When CuGaSiSe4 (space group I-4) is calculated with DFT (r2SCAN), the static k value is 9.8.

We ran r2SCAN with HSE06 band edges on a-Al2O3 covered by CuMo (remark: a learned potential made the glass; doubtful) and found that its hole barrier height is 4.42 eV.

When ScCoCu (space group Imma) is calculated with DFT (r2SCAN), the magnitude of the Co quadrupole coupling constant is 19.7 MHz, the highest pure quadrupole resonance frequency of cobalt is 3.80 MHz, the V_zz(Cu) is -5.18 ×10²¹ V/m², the EFG asymmetry (Cu) is 0.52, the magnitude of the Cu quadrupole coupling constant is 27.6 MHz and the highest pure quadrupole resonance frequency of copper is 14.4 MHz.

We ran DFT (r2SCAN) on NbRhPt4 (space group Cmmm) and found that its ε_2 at 0.5 eV excluding the intraband (Drude) term is 104, its ε_2 at 0.75 eV excluding the intraband (Drude) term is 55, its ε_2 at 1 eV excluding the intraband (Drude) term is 39, its ε_2 at 1.25 eV excluding the intraband (Drude) term is 37, its ε_2 at 1.5 eV excluding the intraband (Drude) term is 44 and its ε_2 at 2 eV excluding the intraband (Drude) term is 36.

When Ag2CdSnSeS3(11-2) (space group Cm) (top layer Se, then Sn, from the bulk band edges) is calculated with hybrid DFT (HSE06), the surface IP is 5.98 eV.

When MgPd2Cu(111) (space group Fm-3m) (top layer half a plane of Pd, then Cu) is calculated with DFT (r2SCAN), the work function Φ is 4.62 eV.

We ran r2SCAN with spin–orbit coupling on Fe4Pt5Au (space group P4/mmm) and found that its magnetocrystalline anisotropy coefficient is 6.48 MJ/m³, its magnetocrystalline energy is 1.5 meV per magnetic atom, its magnetocrystalline anisotropy field μ₀H_A is 14 T, its hardness parameter κ is 2.43, its upper limit of the energy product is 274 kJ/m³ and its spin-only magnetisation is 1.17 T.

When L12 Ni3Ga is calculated with hybrid DFT (HSE06) (remark: without LO-TO splitting), the highest optical phonon frequency at Γ is 290 cm^-1.

We ran r2SCAN+rVV10 on RbLiYCl5 (space group C2/c) and found that its mean atoms-in-molecules (AIM) charge on Rb is 0.88 e, its mean atoms-in-molecules (AIM) charge on Li is 0.91 e, its mean atoms-in-molecules (AIM) charge on Y is 2.19 e and its mean atoms-in-molecules (AIM) charge on Cl is -0.80 e.

When LiMnSb (space group P4/nmm) is calculated with r2SCAN+rVV10, the calculated direct band gap is 1.37 eV.

When Ni7InAs2 (space group I4/mmm) is calculated with DFT (r2SCAN), the density of states at the Fermi level is 0.53 per eV per atom.

We ran DFT (r2SCAN) on HfTiCSb (space group P-6m2) and found that its real permittivity ε′ at 633 nm is -3.4 and its ε_2 at 633 nm is 20.